Pb2S6SrU (R3, rhombohedral) by r2SCAN+rVV10 shifted to the HSE06 gap -> RI (long-wavelength limit) 2.68, high-frequency dielectric constant ε_∞ 7.16, n(589 nm) 3.11, Δn (long-wavelength limit) 0.106, 589 nm birefringence 0.100, photon energy hν at the 1 per micron onset of direct absorption 2.14 eV
C6H10N6O4 (P-1, triclinic) by r2SCAN+rVV10 shifted to the HSE06 gap -> RI (long-wavelength limit) 1.70, high-frequency dielectric constant ε_∞ 2.91, n(589 nm) 1.73, Δn (long-wavelength limit) 0.385, 589 nm birefringence 0.414, V_d 36
AlAsTe (P2_13, cubic) by r2SCAN shifted to the HSE06 gap -> RI (long-wavelength limit) 3.73, high-frequency dielectric constant ε_∞ 13.9, n(589 nm) 4.99, photon energy hν at the 1 per micron onset of direct absorption 1.93 eV, calculated E_onset − E_g 1.03 eV, photon energy hν at the 10 per micron onset of direct absorption 2.18 eV
Cl4CoNa (P-1, triclinic) by r2SCAN+U shifted to the HSE06 gap -> RI (long-wavelength limit) 1.96, high-frequency dielectric constant ε_∞ 3.83, n(589 nm) 2.21, Δn (long-wavelength limit) 0.172, 589 nm birefringence 0.338, photon energy hν at the 1 per micron onset of direct absorption 2.39 eV
BaYb2Mo4O16 (C2/c) by r2SCAN shifted to the HSE06 gap -> RI (long-wavelength limit) 1.95, high-frequency dielectric constant ε_∞ 3.82, n(589 nm) 1.98, Δn (long-wavelength limit) 0.016, 589 nm birefringence 0.016, V_d 47
MnRh2S4 (Fd-3m, cubic) by r2SCAN shifted to the HSE06 gap -> RI (long-wavelength limit) 3.31, high-frequency dielectric constant ε_∞ 10.9, n(589 nm) 4.44, photon energy hν at the 1 per micron onset of direct absorption 1.91 eV, calculated E_onset − E_g 0.06 eV, photon energy hν at the 10 per micron onset of direct absorption 2.08 eV
ORb2S2Zn2 (C2/m, monoclinic) by r2SCAN shifted to the HSE06 gap -> RI (long-wavelength limit) 2.00, high-frequency dielectric constant ε_∞ 3.99, n(589 nm) 2.06, Δn (long-wavelength limit) 0.100, 589 nm birefringence 0.122, V_d 21
Cl4FK2Ti (P4/mmm, tetragonal) by r2SCAN+U+rVV10 shifted to the HSE06 gap -> RI (long-wavelength limit) 1.65, high-frequency dielectric constant ε_∞ 2.71, n(589 nm) 1.67, Δn (long-wavelength limit) 0.087, 589 nm birefringence 0.098, V_d 36